| Crystal | Space group | Theory | Result |
|---|---|---|---|
| Mn3VP4O16 | Pm | r2SCAN+U | nearest neighbours (P–O) 1.50 Å; nearest neighbours (Mn–O) 1.86 Å; nearest neighbours (V–O) 1.93 Å |
| ScAlF6 | Fm-3m | QSGW | calculated smallest direct gap 13.84 eV |